Simulation summary

* Al–0.3% Ca with a grain size of 50 nm and Σ5(310) grain boundaries: PBE saddle and defect formation energies host-metal activation energy in the covered boundary 0.984 eV